* Hf2 Nd2 O7 (space group Fd-3m): DFT (r2SCAN) unit cell volume (88 atoms) 1213 Å³, volume per atom 13.78 Å³
* marcasite LiO2 (space group Pnnm): hybrid DFT (HSE06) unit cell volume (6 atoms) 56.40 Å³, volume per atom 9.400 Å³